First-principles data

Calculations on TlPd3H in Pm-3m with DFT-r2SCAN yield a unit cell volume of 68.50 Å³ and a number of formula units Z of 1.

With DFT-r2SCAN, we obtain for KBa23Bi15O64S in R3m a cell volume (hexagonal axes) of 5735 Å³ and a number of atoms in the cell of 312.

Calculations on ZnCdMgO3 in P21/m with DFT (LDA) yield a unit cell volume (Z = 2) of 126.3 Å³ and a volume per atom of 10.53 Å³.

With r2SCAN+rVV10, we obtain for COS in R3m a unit cell volume (hexagonal axes) of 178.2 Å³ and a number of formula units Z of 3.

With r2SCAN+rVV10, we obtain for Cr2RuSb6 in Pnnm a volume of the conventional unit cell of 399.8 Å³, a number of formula units Z of 2 and a volume per atom of 22.21 Å³.

Calculations on HfWSiPd in Pmmm with PET-OMAD-S (machine-learned potential) yield a conventional cell volume (Z = 1) of 62.39 Å³.

Calculations on SnTiTe4 in P3m1 with r2SCAN+D3(BJ) yield a cell volume V (6 atoms) of 181.9 Å³.

With DFT-r2SCAN, we obtain for Ru4CoMn3 in P-3m1 a conventional cell volume of 105.9 Å³, a number of atoms in the cell of 8 and a volume per atom of 13.24 Å³.